Simulation summary

ZnPSe [Pmn21, no. 31] by MACE-MPA-0 (machine-learned potential) -> conventional cell volume (6 atoms) 122.8 Å³
Ti4CO5 [C2/m, no. 12] by DFT-r2SCAN -> conventional cell volume 216.8 Å³, number of formula units Z 2, volume per atom 10.84 Å³
Li2BiSb [P4/mmm] by DFT-r2SCAN -> conventional cell volume 91.16 Å³, number of atoms in the cell 4
raspite (PbWO4) [P21/c, no. 14] by DFT-PBE -> conventional cell volume (24 atoms) 379.7 Å³
Sr2NiIn2O6 [Cmce, no. 64] by PBE+U -> conventional cell volume 656.5 Å³, number of atoms in the cell 44, volume per atom 14.92 Å³
BaPd2AuP [P4/nmm, no. 129] by DFT-r2SCAN -> conventional cell volume 206.6 Å³, number of formula units Z 2
Sn4SSe2Te [P4mm, no. 99] by PET-MAD-S 1.6 (machine-learned potential) -> conventional cell volume (8 atoms) 231.5 Å³, volume per atom 28.94 Å³
AgCuSF6 [P21, no. 4] by r2SCAN+rVV10 -> conventional cell volume (Z = 6) 719.8 Å³, volume per atom 13.33 Å³
Tm3O4Cl [Cmcm, no. 63] by DFT-r2SCAN -> conventional cell volume 511.0 Å³, number of atoms in the cell 32, volume per atom 15.97 Å³
SnGe3 [R-3m] by AM05 -> conventional cell volume (hexagonal axes) 626.1 Å³, number of formula units Z 6
NiZnGa [Amm2] by PET-OMat-S (machine-learned potential) -> conventional cell volume (Z = 4) 183.2 Å³
Sc7Si3 [I4/mcm, no. 140] by DFT-r2SCAN -> conventional cell volume (Z = 8) 1686 Å³